Calculated properties

r2SCAN meta-GGA run on rhombohedral molybdenum dichloride dioxide (MoO2Cl2) (R32, No. 155) finished: calculated E_P at the smallest direct gap = 0.00 eV
r2SCAN+rVV10 run on RbKTe2 (Pbam) finished: calculated E_P at the smallest direct gap = 0.00 eV
r2SCAN meta-GGA run on monoclinic GaZnBaF7 (P21/c, No. 14), gap: HSE06, wavelength: 589, thickness: 500 finished: calculated E_P at the smallest direct gap = 0.00 eV
r2SCAN+rVV10 run on chalcostibite CuSbS2 (Pnma) finished: calculated E_P at the smallest direct gap = 0.14 eV
r2SCAN+U run on orthorhombic vanadium monoxide (VO) (Pmmn, No. 59), gap: HSE06, wavelength: 589, thickness: 500 finished: calculated E_P at the smallest direct gap = 0.00 eV